Calculated properties

| formula | space group | method | cell volume [Å³] | number of formula units Z | volume per atom [Å³] |
|---|---|---|---|---|---|
| AlGa<sub>3</sub>AsSb<sub>3</sub> | Pmm2 | PET-MAD-S 1.6 (machine-learned potential) | 218.7 | 1 | 27.34 |